First-principles data

crystal; space group; method; remark; result
Au7Al5; C2/m; DFT (r2SCAN); -; "energy above the ground-state hull 64 meV/atom; cohesive energy Ec 3.80 eV/atom; DOS at the Fermi level 0.28 per eV per atom; unrenormalised electronic heat capacity coefficient 7.8 mJ/(mol K²); D_calc 12.48 g/cm³; formation energy with SOC -0.331 eV/atom"
Sr4PdGa3; Pmm2; DFT (r2SCAN); -; "energy above the ground-state hull 21 meV/atom; cohesive energy Ec 3.00 eV/atom; DOS at the Fermi level 0.61 per eV per atom; unrenormalised electronic heat capacity coefficient 11.44 mJ/(mol K²); D_calc 4.56 g/cm³"
GaPo; P-6m2; r2SCAN+rVV10; -; "energy above the ground-state hull 11 meV/atom; cohesive energy Ec 2.98 eV/atom; DOS at the Fermi level 0.002 per eV per atom; unrenormalised electronic heat capacity coefficient 0.008 mJ/(mol K²); D_calc 7.10 g/cm³; formation energy with SOC -0.152 eV/atom"
LaCo2Cu; R-3m; DFT (r2SCAN); -; "energy above the ground-state hull 121 meV/atom; cohesive energy Ec 4.29 eV/atom; DOS at the Fermi level 0.75 per eV per atom; unrenormalised electronic heat capacity coefficient 7.08 mJ/(mol K²); D_calc 7.27 g/cm³"
SrEu2SbI3; P4/mmm; r2SCAN+rVV10; -; "energy above the ground-state hull 18 meV/atom; cohesive energy Ec 3.68 eV/atom; DOS at the Fermi level 0.013 per eV per atom; unrenormalised electronic heat capacity coefficient 0.21 mJ/(mol K²); D_calc 5.27 g/cm³; formation energy with SOC -1.678 eV/atom"
K4P3; Cmcm; r2SCAN+rVV10; -; "energy above the ground-state hull 6 meV/atom; cohesive energy Ec 2.57 eV/atom; DOS at the Fermi level 0.29 per eV per atom; unrenormalised electronic heat capacity coefficient 4.76 mJ/(mol K²); D_calc 2.02 g/cm³"
MgZr6Zn; P4/mmm; DFT (r2SCAN); -; "energy above the ground-state hull 53 meV/atom; cohesive energy Ec 4.70 eV/atom; DOS at the Fermi level 0.81 per eV per atom; unrenormalised electronic heat capacity coefficient 15.28 mJ/(mol K²); D_calc 6.16 g/cm³"
La2Pd6P3; P-62m; DFT (r2SCAN); -; "energy above the ground-state hull 25 meV/atom; cohesive energy Ec 4.88 eV/atom; DOS at the Fermi level 0.37 per eV per atom; unrenormalised electronic heat capacity coefficient 9.6 mJ/(mol K²); D_calc 8.39 g/cm³"
MgRhPtGa; F-43m; DFT (r2SCAN); -; "energy above the ground-state hull 61 meV/atom; cohesive energy Ec 4.69 eV/atom; DOS at the Fermi level 0.50 per eV per atom; unrenormalised electronic heat capacity coefficient 4.68 mJ/(mol K²); D_calc 11.36 g/cm³; formation energy with SOC -0.753 eV/atom"
LiSmSn; P6_3mc; DFT (r2SCAN); 4f levels left out; "energy above the ground-state hull 0.0 meV/atom; DOS at the Fermi level 0.17 per eV per atom; unrenormalised electronic heat capacity coefficient 1.20 mJ/(mol K²); D_calc 6.27 g/cm³; formation energy with SOC -0.773 eV/atom"
Ir6Ga3Sn2B2; P-62m; DFT (r2SCAN); -; "energy above the ground-state hull 0.0 meV/atom; cohesive energy Ec 5.81 eV/atom; DOS at the Fermi level 0.25 per eV per atom; unrenormalised electronic heat capacity coefficient 7.5 mJ/(mol K²); D_calc 13.72 g/cm³; formation energy with SOC -0.394 eV/atom"
Zr2Co2Cu; Immm; DFT (r2SCAN); -; "energy above the ground-state hull 87 meV/atom; cohesive energy Ec 5.14 eV/atom; DOS at the Fermi level 0.80 per eV per atom; unrenormalised electronic heat capacity coefficient 9.50 mJ/(mol K²); D_calc 7.82 g/cm³"